First-principles data

monoclinic Cu2Al2Se3S in C2, H at an interstitial site (H_i) by r²SCAN with HSE06 band edges -> (-1/+1) defect level above the top of the valence band 0.98 eV, (-1/+1) defect level below the bottom of the conduction band 1.48 eV
high-temperature germanium(IV) sulfide, S-site vacancy (V_S), site 4e at 0.33 0.03 0.8 by r²SCAN+rVV10 with HSE06 band edges -> (0/+2) defect level above the top of the valence band 0.62 eV, (0/+2) defect level below the bottom of the conduction band 2.85 eV, (-1/0) defect level above the top of the valence band 2.65 eV, (-1/0) defect level below the bottom of the conduction band 0.82 eV, (-2/-1) defect level above the top of the valence band 2.91 eV, (-2/-1) defect level below the bottom of the conduction band 0.56 eV